First-principles data

Crystal & Symmetry & Case & Method & Remark & Result \\
\hline
HBiSe₂O₆ & Cc & ultrathin sheet, 1L nanosheet & HSE06+D3 & - & cleavage energy E_cl 0.21 J/m² \\
monoclinic ZrO2 & P21/c & C on O's site next to Hf on Zr's site & r²SCAN & - & charge-state transition level (+4/+3) referenced to the VBM 1.82 eV; charge-state transition level (+3/+1) referenced to the VBM 2.19 eV; charge-state transition level (+1/−2) referenced to the VBM 2.23 eV \\
Sr2Cr2OSe2F2 & I4/mmm & - & r²SCAN & has imaginary modes & most negative phonon frequency -43 1/cm \\
MoWSb3 & Cm & at 2 GPa & GGA-PBEsol & - & density of electronic states g(E) within roughly 0.2 eV on either side of the Fermi level 0.457 states/eV per atom \\
ScCo₂NiB & P4/mmm & - & r²SCAN & - & real relative permittivity (n² − k²) at 633 nm 3.9; imaginary relative permittivity (2nk) at 633 nm 23 \\
RbTl₂UI₆ & R3 & - & r²SCAN+U & - & mean Bader effective charge Q_B of Rb 0.85 e; mean Bader effective charge Q_B of Tl 0.63 e; mean Bader effective charge Q_B of U 1.89 e; mean Bader effective charge Q_B of I -0.67 e \\
LaYPdZn & Amm2 & - & r²SCAN & - & a-axis lattice constant 4.623 Å; cell parameter along the b axis 3.993 Å; c-axis lattice parameter 10.75 Å; volumetric mass density 6.686 g/cm^3; avg. NN distance r_NN 2.900 Å \\
Na₂LiCdF₆ & P2₁/c & - & r²SCAN & - & distance between the nearest lithium and fluorine atoms 1.91 Å; distance between the nearest cadmium and fluorine atoms 2.09 Å; distance between the nearest sodium and fluorine atoms 2.28 Å \\
GdScCCl₂ & P3m1 & - & HSE & - & calculated direct gap E_g^dir 1.56 eV \\
ZrInAl₂ & P4/mmm & - & MACE-MPA-0 (machine-learned potential) & - & enthalpy of formation -0.33 eV atom⁻¹ \\
TaNi5 & F-43m & +1.2% uniaxial strain along [111] & r²SCAN & - & a-axis lattice constant 6.529 Å; volumetric mass density 11.32 g/cm^3; avg. NN distance r_NN 2.425 Å; min. Ta–1NN distance 2.694 Å; longest Ta–neighbour distance in the first coordination sphere 2.861 Å; mean transverse normal strain -0.325 % \\
Y₃Sc₄ & Immm & - & r²SCAN & - & net magnetization 0.00 Bohr magnetons per atom \\